[SevenNet-0 (machine-learned potential)] Mg5Zn2O7 (I4/mmm): cell volume V (28 atoms) = 274.6 Å³
[MACE-MPA-0 (machine-learned potential)] wurtzite MgS: cell volume V (4 atoms) = 92.77 Å³
[revPBE] zircon-type YPO4: cell volume V (Z = 4) = 301.4 Å³, volume per atom = 12.56 Å³
[MACE-MPA-0+D3(BJ) (machine-learned potential)] EuSrHfZrO6 (F-43m): cell volume V = 569.1 Å³, number of formula units Z = 4
[optB86b-vdW] Ge7AsF32 (I-43m): cell volume V (Z = 2) = 1294 Å³, volume per atom = 16.18 Å³
[DFT (r2SCAN)] LaIrIn2 (Cmcm): cell volume V = 374.2 Å³, number of atoms in the cell = 16
[DFT-PBEsol] ordered W0.5Mo0.5Pt (Pmmm): cell volume V (4 atoms) = 59.96 Å³, volume per atom = 14.99 Å³
[r2SCAN+rVV10] GeS2 (R-3m): cell volume V (hexagonal axes) = 535.4 Å³, number of atoms in the cell = 27
[PET-OMat-S (machine-learned potential)] Cd6S2SeTe3 (Cm): cell volume V (Z = 2) = 758.2 Å³
[DFT-PBE] Th3Rb4O8 (R-3m): cell volume V (hexagonal axes) = 942.8 Å³, number of formula units Z = 3
[DFT (r2SCAN)] Pt2Ca8Sb (C2/m): cell volume V (22 atoms) = 672.5 Å³
[DFT (r2SCAN)] Ni5SiB (Cc): cell volume V = 283.6 Å³, number of atoms in the cell = 28